Q: What does hybrid DFT (HSE06) give for BaTm2CuO5 (Pnma) (remark: in its own antiferromagnetic order; 4f moments left out)?
A: The total magnetic moment is 0.00 μB per formula unit.

Q: What does r2SCAN+rVV10 give for NaTl3Cl4 (Pm-3m)?
A: The total spin moment per formula unit is 0.00 μB.

Task: estimate the DFT (r2SCAN) result for CsScTe2 (I4/mcm).
Answer: magnetic moment 0.00 μB per formula unit

Task: estimate the hybrid DFT (HSE06) result for SrPbGeO4 (P212121).
Answer: total spin moment 0.00 μB per formula unit

Q: What does DFT (r2SCAN) give for Sc3Zr2Co4Pd6Al5 (I-4m2)?
A: The magnetic moment per formula unit is 0.00 μB.

Q: What does r2SCAN+U give for Li5NiMn2O8 (C2/m) (remark: the magnetic order is undecided)?
A: The total spin moment is 7.00 μB/formula unit.

Task: estimate the hybrid DFT (HSE06) result for Si17As12 (F-43m).
Answer: total magnetic moment per formula unit 0.00 μB

Task: estimate the r2SCAN+U result for Sr2FeTiO6 (R-3m).
Answer: magnetic moment 4.0 μB/formula unit

Task: estimate the DFT (r2SCAN) result for Gd3Te2Se (P-3m1) (remark: not the ground state).
Answer: magnetic moment per formula unit 21.53 μB

Task: estimate the r2SCAN+rVV10 result for La5CTe4 (I4/m).
Answer: magnetic moment 0.00 μB/formula unit

Q: What does HSEsol give for Hg3TeS2 (Cc)?
A: The magnetic moment per formula unit is 0.00 μB.

Task: estimate the r2SCAN+rVV10 result for half-Heusler ZrPdGe (F-43m).
Answer: net moment 0.00 μB/formula unit

Q: What does DFT (r2SCAN) give for rock-salt lead telluride?
A: The total spin moment is 0.00 μB per formula unit.

Task: estimate the DFT (r2SCAN) result for PtTiO4 (Imma).
Answer: net moment 0.00 μB/formula unit

Q: What does DFT (r2SCAN) give for ThAu2 (P6/mmm)?
A: The magnetic moment is 0.00 μB/formula unit.

Task: estimate the r2SCAN+rVV10 result for sulvanite-type copper vanadium telluride (P-43m).
Answer: net magnetic moment 0.00 μB/formula unit

Q: What does DFT (r2SCAN) give for CsNbO2F2 (Pc)?
A: The magnetic moment is 0.00 μB/formula unit.

Q: What does DFT (r2SCAN) give for Sr4Pt3Ge5 (R3)?
A: The total magnetic moment per formula unit is 0.00 μB.

Task: estimate the DFT (r2SCAN) result for sodium thiophosphate (I-43m).
Answer: total spin moment 0.00 μB per formula unit

Q: What does r2SCAN+rVV10 give for RbZr4S8 (I4/m)?
A: The magnetic moment is 0.00 μB per formula unit.

Q: What does DFT (r2SCAN) give for KInGe3Si2 (Cmc21)?
A: The total spin moment is 0.00 μB/formula unit.

Task: estimate the DFT (r2SCAN) result for AgMg2AlS4 (I-42m).
Answer: magnetic moment 0.00 μB per formula unit

Q: What does DFT (r2SCAN) give for lithium magnesium borate (C2/c)?
A: The total magnetic moment is 0.00 μB/formula unit.

Q: What does r2SCAN+rVV10 give for wurtz-kesterite Ag2CdSnS4?
A: The total magnetic moment per formula unit is 0.00 μB.